Calculated properties

monoclinic Cs₃LaSc₂S₆ [Cm] was studied in WC, where its unit cell volume (24 atoms) equals 651.4 Å³ and its volume per atom equals 27.14 Å³.

rhombohedral CoPtNi₂ [R-3m] was studied in PET-OMat-S (machine-learned potential), where its unit cell volume (hexagonal axes) equals 147.8 Å³, its number of formula units Z equals 3 and its volume per atom equals 12.32 Å³.

Within HSE06 hybrid DFT, orthorhombic CuGe₂Bi₃ [Imm2] is found to have a unit cell volume of 370.8 Å³ and a number of formula units Z of 2.

rhombohedral SrTiH₄ [R-3m] was studied in HSE06 hybrid DFT, where its unit cell volume (hexagonal axes, 18 atoms) equals 189.9 Å³.

Within GGA-PBEsol, hexagonal YCuPb [P6₃mc] is found to have a unit cell volume (6 atoms) of 130.2 Å³.

Within r2SCAN meta-GGA, monoclinic RbTlAu₂Te₂ [C2/m] is found to have a unit cell volume of 384.5 Å³ and a number of formula units Z of 2.

orthorhombic ZrTiMo₂Si₄ [Pmm2] was studied in PET-OMat-S (machine-learned potential), where its unit cell volume equals 125.7 Å³ and its number of atoms in the cell equals 8.

tetragonal In₂GaN₃ [P-4m2] was studied in r2SCAN meta-GGA, where its unit cell volume (Z = 2) equals 169.0 Å³.

Within PET-OMat-S (machine-learned potential), tetragonal Ni₃CuAl₂ [P4/mmm] is found to have a unit cell volume of 70.39 Å³ and a number of atoms in the cell of 6.

Within HSEsol, monoclinic Ti₃NiAg₂Al₁₅ [Cm] is found to have a unit cell volume (Z = 2) of 664.7 Å³ and a volume per atom of 15.83 Å³.

Within GGA-PBEsol, high-pressure cubic PdF₂ is found to have a unit cell volume of 146.9 Å³, a number of atoms in the cell of 12 and a volume per atom of 12.24 Å³.

hexagonal SrLaAl₆ [P-6m2] was studied in r2SCAN meta-GGA, where its unit cell volume (8 atoms) equals 184.9 Å³.

KY2BiS6 [Cm] was studied in HSE06+D3, where its unit cell volume (Z = 2) equals 512.2 Å³.

tetragonal CaPdGeSi₂ [I4mm] was studied in HSE06 hybrid DFT, where its unit cell volume (10 atoms) equals 182.8 Å³ and its volume per atom equals 18.28 Å³.

rhombohedral CoAl₂CrO₆ [R3] was studied in GGA-PBE, where its unit cell volume (hexagonal axes) equals 271.8 Å³, its number of formula units Z equals 3 and its volume per atom equals 9.060 Å³.

Within r2SCAN meta-GGA, Y5Bi3F [P63/mcm] is found to have a unit cell volume of 458.8 Å³ and a number of atoms in the cell of 18.